First-principles data

Cr3MgY4O12 (P-1) by r2SCAN+U → effective mass of electrons 3.40 m₀
MnCr2Se6 (C2/m) by r2SCAN+rVV10 → first-neighbor distance r(Cr–Se) 2.47 angstrom, first-neighbor distance r(Mn–Se) 2.47 angstrom
melt-quenched amorphous Al0.51Hf0.26Si0.23O1.06N0.46 by DFT-r2SCAN (remark: a learned potential made the glass) → εs 10.907
CuHf5Sb3 (P63/mcm) by DFT-r2SCAN → Bader volume averaged over Hf sites 15.9 Å3, Bader volume averaged over Cu sites 17.8 Å3, Bader volume averaged over Sb sites 27.7 Å3
W3Ti2Ta (P4/mmm) by DFT-r2SCAN → mean density of states in a window of roughly ±0.2 eV centred on EF 1.339 states/eV per atom
Ga3B2NSb4 (R3m) by DFT-HSE06 → theoretical energy gap 0.00 eV
Pd2CaSiAs (I4mm) by DFT-r2SCAN → compression modulus 108 GPa
OsSbTe (P21/c) by DFT-HSE06 → theoretical smallest direct gap 1.77 eV, theoretical fundamental gap including spin–orbit effects 1.37 eV, theoretical direct band gap with SOC 1.61 eV
InTeS (P21/c) by HSE06 + spin-orbit coupling → intrinsic conductivity per unit relaxation time (σ/τ) at T = 300 K 0.00060 ×10¹⁸ per Ω m s, intrinsic conductivity per unit relaxation time (σ/τ) at T = 600 K 0.14 ×10¹⁸ per Ω m s, intrinsic conductivity per unit relaxation time (σ/τ) at T = 900 K 1.1 ×10¹⁸ per Ω m s
C4H8Cl2GeO2 (C2/c), conduction-band electrons by HSE06 + spin-orbit coupling → maximum S²σ/τ at 300 K 13 ×10¹⁰ W/(m K² s), maximum S²σ/τ at 600 K 29 ×10¹⁰ W/(m K² s), maximum S²σ/τ at 900 K 41 ×10¹⁰ W/(m K² s)
Bi2NbCs7Sb2 (Pmn21) by r2SCAN+rVV10 → compression modulus 12 GPa
Au8PtPd2 (C2/m) by DFT-r2SCAN → compression modulus 169 GPa
Cu6Ag6Sb4SeS12 (I-43m) by DFT-r2SCAN → Cu spin moment magnitude (with SOC) 0.17 μB, total spin moment M_spin with spin–orbit coupling (SOC) 1.93 μB per formula unit
In2F3 (C2/m), (100) facet, top layer In, then F, from the bulk band edges by DFT-r2SCAN → E_vac − E_VBM 4.83 eV
RhCrGaO6 (P42nm) by DFT-r2SCAN → on-site magnetic moment m_Cr 1.51 μB, on-site magnetic moment m_Rh -0.63 μB
PtSmGe2 (Immm) by DFT-r2SCAN → average interband ε2 from 800 to 2500 nm 23.3, average C_abs/V of a small sphere in water (λ = 700–1350 nm) 6.0 μm² per μm³, average C_abs/V of a small sphere in water (λ = 400–700 nm) 12.3 μm² per μm³